First-principles data

Au₅CuPt₁₂ in P31m | r²SCAN | calculated bandgap energy: 0.00 eV
MnAs₂O₆ in P3̄1m, spins 120° spiral | HSE | total magnetic moment per atom: 0.00 μ_B/atom
Ge2TeS2 in Cc | DD-RSH-CAM with spin-orbit coupling | calculated bandgap energy: 2.23 eV
CoNbP₂ in Pnma | r²SCAN | electronic DOS at the Fermi energy: 0.47 per eV per atom